r²SCAN+rVV10 gives AuCeSb in No. 194 a magnetic moment of 0.00 μB/formula unit. r²SCAN+rVV10 gives CeO₆Zr₂ in No. 59 a magnetic moment per formula unit of 0.00 μB. r2SCAN predicts that IrMnSn in No. 216 has a magnetic moment of 0.00 μB per formula unit. r2SCAN gives LiZn2 in Fd-3m a net magnetic moment of 0.00 μB/formula unit. r2SCAN gives CaOSZn in No. 186 a magnetic moment of 0.00 μB per formula unit. r2SCAN predicts that Ca₂IrO₆Zn in No. 14 has a net magnetic moment of 0.00 μB/formula unit. TM gives CrSe₈Ti₃ in No. 164 (remark: another spin order may be lower) a total magnetic moment per formula unit of 2.67 μ_B. PBE+U gives F₉K₃MgNi₂ in No. 123 a net moment per formula unit of 0.00 μB. r²SCAN+U predicts that Cu₂O₄Ra in No. 69 has a total magnetic moment of 0.00 μB per formula unit. HSE03 predicts that AgAl₂Co₂CuNi₂ in No. 65 (remark: another spin order may be lower) has a total spin moment of 3.52 μB/formula unit. r²SCAN+U predicts that O₈W₃Zn₃ in No. 8 (remark: the magnetic order is undecided) has a total magnetic moment of 0.00 μB per formula unit. r²SCAN+rVV10 predicts that ILuRh in No. 164 has a magnetic moment of 0.00 μB/formula unit. r²SCAN+rVV10 gives SrPtIn in Pnma a total spin moment per formula unit of 0.00 μB. r2SCAN predicts that PtS₈SnV₂ in No. 156 (remark: another spin order may be lower) has a total magnetic moment of 2.00 μB/formula unit. r²SCAN+rVV10 gives I₂InLi₃Te₂ in No. 123 a total magnetic moment per formula unit of 0.00 μ_B. PBEsol predicts that ErO₄Sb in No. 119 (remark: another spin order may be lower) has a total magnetic moment of 3.0 μB/formula unit. PBEsol gives Fe2CoNi in P4/mmm a magnetic moment of 7.76 μB per formula unit. r2SCAN predicts that O₁₄Ru₃Sr₆ in No. 143 (remark: the magnetic order is undecided) has a magnetic moment per formula unit of 0.00 μB. r2SCAN gives Ag₂GeMgO₄ in No. 12 a total magnetic moment per formula unit of 0.00 μ_B. r2SCAN gives Y20MnSi11 in Amm2 (remark: the magnetic order is undecided) a total magnetic moment per formula unit of 0.30 μ_B. r2SCAN predicts that CrW₈ in No. 139 has a total spin moment of 0.00 μB/formula unit. HSEsol predicts that chalcopyrite MgSb₂Si has a total spin moment of 0.00 μB per formula unit. PBEsol gives Mn3PtZn4 in Cmmm (remark: another spin order may be lower) a total spin moment of 9.19 μB/formula unit. AM05 gives CuAu-type NiPt a total magnetic moment per formula unit of 1.03 μB. r²SCAN+rVV10 predicts that Ag₂GeHgTe₄ in No. 82 has a total magnetic moment per formula unit of 0.00 μB. r2SCAN predicts that Au₂Ba₂Si in No. 63 has a net moment of 0.00 μB/formula unit. PBEsol gives NTiZr₃ in No. 12 a total magnetic moment per formula unit of 0.00 μB. r2SCAN gives HfTa₂ in No. 194 a net magnetic moment of 0.00 μB per formula unit. r²SCAN+rVV10 predicts that RbScS2 in R-3m has a magnetic moment of 0.00 μB per formula unit. r²SCAN+D3 predicts that As₂NbS₂ in No. 156 has a magnetic moment of 0.41 μB/formula unit. r²SCAN+rVV10 gives Nb₃Te₅ in No. 1 a magnetic moment per formula unit of 0.27 μB. r2SCAN predicts that CaMgZn4 in F-43m has a total spin moment per formula unit of 0.00 μB.